compound; symmetry; functional; result
1T-Nb2CS2; -; rev-vdW-DF2; conventional cell volume (Z = 1) 79.47 Å³
Cd2SeTe; No. 123; DFT-PBEsol; "conventional cell volume 98.83 Å³; number of formula units Z 1"
calcite-type ScBO3; R-3c; DFT-r2SCAN; conventional cell volume (hexagonal axes, 30 atoms) 302.5 Å³
Cu3TaBa2P4; No. 134; DFT-r2SCAN; "conventional cell volume 413.0 Å³; number of atoms in the cell 20"
Ge3Si; No. 115; LAK; "conventional cell volume 92.62 Å³; number of formula units Z 1"
HgI2; Cmc21; PET-OMat-S+D3(BJ) (machine-learned potential); "conventional cell volume 467.3 Å³; number of formula units Z 4; volume per atom 38.94 Å³"
ZnBaOS; No. 63; DFT-r2SCAN; conventional cell volume (16 atoms) 312.8 Å³
InGa3Al4N8; R3m; DFT-PBEsol; "conventional cell volume (hexagonal axes) 547.0 Å³; number of atoms in the cell 48; volume per atom 11.40 Å³"
Pd5Pb7; I4mm; SevenNet-l3i5 (machine-learned potential); "conventional cell volume (24 atoms) 574.5 Å³; volume per atom 23.94 Å³"
WTaS3Te; No. 156; rev-vdW-DF2; conventional cell volume (6 atoms) 123.1 Å³
SF7B; No. 197; r²SCAN+rVV10; "conventional cell volume (72 atoms) 1783 Å³; volume per atom 24.77 Å³"
Cs4RbF3Br2; No. 123; DFT-PBEsol; "conventional cell volume 281.3 Å³; number of atoms in the cell 10; volume per atom 28.13 Å³"
ordered PbHf0.5Ti0.5O3; No. 14; DFT-r2SCAN; "conventional cell volume (40 atoms) 527.6 Å³; volume per atom 13.19 Å³"
Bi2CdCaK2; No. 115; DFT-PBEsol; conventional cell volume (6 atoms) 212.0 Å³
SnCuV2; No. 140; DFT-r2SCAN; "conventional cell volume 508.5 Å³; number of formula units Z 8"
U3O8; No. 162; DFT-PBEsol; "conventional cell volume (11 atoms) 146.6 Å³; volume per atom 13.32 Å³"
CuMg4La5; No. 123; DFT-r2SCAN; conventional cell volume (10 atoms) 299.7 Å³
SnCdCu2S4; No. 40; MACE-MPA-0 (machine-learned potential); "conventional cell volume 700.4 Å³; number of atoms in the cell 32"
VRbN2; No. 227; DFT (LDA); conventional cell volume (Z = 8) 535.4 Å³
PbCd6O8; Fm-3m; DFT-r2SCAN; "conventional cell volume 836.4 Å³; number of atoms in the cell 60; volume per atom 13.94 Å³"
PbIr7; No. 225; DFT (LDA); "conventional cell volume 472.5 Å³; number of atoms in the cell 32"
PtSrH3; No. 15; r²SCAN+rVV10; "conventional cell volume 510.4 Å³; number of formula units Z 8"
ordered Sn0.5Ge0.5; No. 194; DFT-r2SCAN; conventional cell volume (4 atoms) 96.09 Å³
PuKCO5; No. 194; DFT-PBEsol; "conventional cell volume (Z = 2) 224.0 Å³; volume per atom 14.00 Å³"